Computed values

formula  symmetry  case  method  remark  result
trigonal Mo3TaSe7Te  P3m1  -  HSE06+D3(BJ)  -  lowest optical phonon frequency at Γ (imaginary shown as negative) 22.11 cm⁻¹
ReTiSe4  Cmmm  -  PET-MAD-S 1.6 (machine-learned potential)  -  lowest optical phonon frequency at Γ (imaginary shown as negative) -35.82 cm⁻¹
cubic Zn4Mo  Im-3m  -  HISS  doubtful  lowest optical phonon frequency at Γ (imaginary shown as negative) 40.07 cm⁻¹
rhombohedral Al3Ga2PSb4  R3m  [0001], [11-20] shear strain component = +3%  r²SCAN  -  lowest optical phonon frequency at Γ (imaginary shown as negative) 38.27 cm⁻¹
AcZn2VN4  I-42m  -  r²SCAN  -  lowest optical phonon frequency at Γ (imaginary shown as negative) 136.3 cm⁻¹; average high-frequency dielectric constant 8.105; direction-averaged n(0) 2.847
tetragonal Pd3Co  I4/mmm  -  r²SCAN  -  lowest optical phonon frequency at Γ (imaginary shown as negative) 120.1 cm⁻¹
orthorhombic InTi2Hf3  Cmmm  pressure: 6 GPa  PBEsol  -  lowest optical phonon frequency at Γ (imaginary shown as negative) 104.5 cm⁻¹
cubic IrTiP  F-43m  pressure: 2 GPa  vdW-DF-cx  -  lowest optical phonon frequency at Γ (imaginary shown as negative) 265.5 cm⁻¹
ZnSiN2  R3m  -  PBEsol  -  lowest optical phonon frequency at Γ (imaginary shown as negative) 163.5 cm⁻¹
rhombohedral Sc2NiO  R3m  -  r²SCAN  -  lowest optical phonon frequency at Γ (imaginary shown as negative) 143.1 cm⁻¹
orthorhombic Hg3Sc6CdMg2  Cmmm  same cell size and shape as Mg2CdSc6Zn3  r²SCAN  -  lowest optical phonon frequency at Γ (imaginary shown as negative) 48.80 cm⁻¹
TaCuSi2  P4/nmm  on the lattice of HfCuSi2  PBEsol  -  lowest optical phonon frequency at Γ (imaginary shown as negative) 92.34 cm⁻¹